Q: What does r²SCAN give for hexagonal Ho₅Ge₃C (No. 193)?
A: The dip position in the reflection spectrum is 650 nm and the reflectance at the dip minimum is 40 %.

Q: What does r²SCAN give for rhombohedral V₂IrN (No. 166)?
A: The dip position in the reflection spectrum is 530 nm and the reflectance at the dip minimum is 59 %.